Computed values

DFT (PBEsol) predicts that a Sb-for-Ir substitution in IrN<sub>2</sub> (iridium pernitride) in No. 14 (1 in 16) has a substitutional energy of 1.88 eV.